* Mg70Zn27Ag3 metallic glass: DFT (r2SCAN) (remark: a learned potential made the glass; this method failed its lab check) combined electronic and vibrational thermal conductivity at 600 K 31.4 W/m-K